- Ga4PAs2Sb (P3m1): GGA-PBEsol unit-cell volume (8 atoms) 187.2 Å³